PdAgBr6 in C2/m / r2SCAN+D3(BJ) / lattice constant a 6.570 Å / b-axis lattice constant 10.74 Å / lattice parameter c 6.691 Å / D_calc 5.058 g/cm³ / average nearest-neighbour interatomic distance 2.512 Å / β angle of the conventional unit cell 105.4 °
BaPt4In in F-43m / r2SCAN meta-GGA / lattice constant a 7.797 Å / D_calc 14.47 g/cm³ / average nearest-neighbour interatomic distance 2.902 Å